Task: estimate the PET-OMat-S (machine-learned potential) result for orthorhombic CrGeTe2 (Pnnm).
Answer: unit cell volume 206.9 Å³ and number of atoms in the cell 8

Task: estimate the GGA-PBEsol result for orthorhombic intermetallic TaCoNi2 (Amm2).
Answer: unit cell volume (16 atoms) 187.5 Å³

Task: estimate the r²SCAN result for orthorhombic intermetallic SrFeAl4 (Pmma).
Answer: unit cell volume 232.3 Å³, number of formula units Z 2 and volume per atom 19.36 Å³

Q: What does HSE12s give for Rh4Co6NiRu (P-1) (remark: doubtful: the cell isn't fully relaxed)?
A: The cell volume (12 atoms) is 164.2 Å³.

Task: estimate the r2SCAN+rVV10 result for rhombohedral lithium yttrium iridium iodide LiY2Ir2I2 (R-3m).
Answer: volume of the unit cell (hexagonal axes) 559.2 Å³, number of formula units Z 3 and volume per atom 26.63 Å³

Q: What does r²SCAN give for TiFeBe4 (P-3m1)?
A: The cell volume is 117.7 Å³ and the number of atoms in the cell is 12.

Q: What does HSE give for trigonal intermetallic Ag3HfRh8 (P3m1)?
A: The cell volume is 186.6 Å³ and the number of atoms in the cell is 12.

Q: What does r²SCAN give for tetragonal intermetallic FeNiZn (I4mm)?
A: The cell volume V is 70.74 Å³ and the number of formula units Z is 2.

Q: What does r²SCAN give for tetragonal intermetallic Ba5Pt2In (I4/mcm)?
A: The conventional cell volume (32 atoms) is 1203 Å³.

Task: estimate the r²SCAN result for FeCo3 (I4/mmm).
Answer: unit cell volume (8 atoms) 88.41 Å³

Task: estimate the r²SCAN result for Sc2Os3Al (P63/mmc).
Answer: cell volume (Z = 2) 197.6 Å³ and volume per atom 16.47 Å³

Q: What does GGA-PBEsol give for hexagonal intermetallic Mg2Sc (P6_3/mmc)?
A: The unit-cell volume is 138.8 Å³ and the number of atoms in the cell is 6.